First-principles data

compound, space group, functional, average Bader charge of C [e], average Bader charge of H [e], average Bader charge of O [e]
C₁₂H₁₄O₇, P2₁, r²SCAN+rVV10, 0.60, 0.07, -1.16